1. amorphous Hf16.67O66.67Si16.67, substitutional Co impurity at the Si site, mean over sites: HSE06 (remark: this method missed its lab check; a learned potential made the glass; only 3 of 6 sites gave a value; often inside a band) unrelaxed charge transition level from E_VBM, -2 → -3 in the -2 geometry 6.36 eV, E_CBM − ε_vert(-2→-3) -0.40 eV